vdW-DF-cx run on C32H22Br2O2 [P-1] finished: electron effective mass = 3.32 m_e
r²SCAN run on HfZr2S3Se3, sheet finished: a = 3.735 Å, b-axis length = 19.40 Å, thickness excluding van der Waals radii = 3.006 Å
r²SCAN+U run on triclinic CsSn2VF8 [P-1] finished: electron effective mass = 50.00 m_e
r²SCAN+rVV10 with HSE06 band edges run on Mo0.5W0.5Se2 on WSe2 (remark: this method failed a lab check: barrier for holes) finished: valence band discontinuity ΔE_v (positive if higher in the bottom layer) = 0.182 eV
vdW-DF-cx run on monoclinic Co3Ag2Cu [C2/m], using the Co3Pt2Cu cell parameters finished: calculated bandgap energy = 0.00 eV
r²SCAN run on Rb3Cm(PO4)2 [P-3m1] finished: heat of formation = -2.72 eV per atom
r²SCAN run on monoclinic Ba4CuNiTi2O12 [C2/m] finished: bulk elastic modulus = 113 GPa
r²SCAN+U run on CrTaO4 [P2/c] finished: heat of formation = -2.88 eV per atom
r²SCAN+rVV10 run on SrSnGe2S6 [C2/c] finished: formation energy relative to the convex hull = 94 meV per atom, cohesive energy of the solid = 3.98 eV per atom, crystallographic density D_x = 3.60 g/cm^3, heat of formation with spin-orbit effects included = -0.773 eV per atom
r²SCAN run on orthorhombic HfFeAl [Amm2] finished: total DOS at the Fermi energy calculated with SOC = 0.57 per eV per atom, SOC-corrected cohesive energy = 5.13 eV per atom
r²SCAN run on HP1-SiS2 finished: heat of formation = -0.76 eV per atom [expt.: SiS2 (Ibam): formation enthalpy = -250.6 kJ/mol, or -0.8658 eV/atom (298 K)]
r²SCAN run on tetragonal Sc2AgAl2 [P4/mbm] (remark: metallic, and in good metals electrons carry most of the heat) finished: B/G ratio = 1.70, longitudinal speed of sound = 5.93 km s⁻¹, sound velocity v_T (shear mode) = 3.41 km s⁻¹, mean acoustic wave velocity = 3.78 km s⁻¹, characteristic Debye temperature Θ = 418 K, glass limit of κ_lat = 0.98 W m-1 K-1